compound & symmetry & system & theory & remark & result \\
\hline
Ga$_{3}$In$_{2}$P$_{2}$As$_{3}$ & No. 44 & under biaxial strain of -1% in the (001) plane & PET-MAD-S 1.6 (machine-learned potential) & without LO-TO splitting & highest-frequency Γ mode without LO–TO splitting 352 cm-1 \\
TaO2F & Imma & - & r²SCAN & - & ratio of bulk modulus to shear modulus 2.12; longitudinal speed of sound 6.93 km/s; speed of sound (transverse waves) 3.73 km/s; Debye-averaged speed of sound 4.16 km/s; Debye temperature (Θ$_{D}$) 501 K; lower limit of lattice thermal conductivity 1.3 W/(m·K) \\